Computed values

| Crystal | Symmetry | Method | Result |
|---|---|---|---|
| BaGeSe2 | Pmc21 | r2SCAN+rVV10 | V/N 28.8 Å³/atom |
| KCdScBr6 | P-31c, trigonal | r2SCAN+rVV10 | absolute value of the nuclear quadrupole coupling constant of bromine 103 MHz; frequency of the uppermost Br NQR line 52.8 MHz |
| Na3MoO4F | Pnma | r2SCAN | energy spacing of the two uppermost valence bands 0.00 eV |
| MgPdZnIn | Pmmm, orthorhombic | r2SCAN | average Bader volume of Mg 5.8 Å³; average Bader volume of Pd 23.4 Å³; average Bader volume of Zn 18.4 Å³; average Bader volume of In 20.8 Å³ |